DFT results

DFT-r2SCAN gives Zr$_{4}$C$_{2}$O (C2/m, #12) a cell volume V (14 atoms) of 203.6 Å³ and a volume per atom of 14.54 Å³.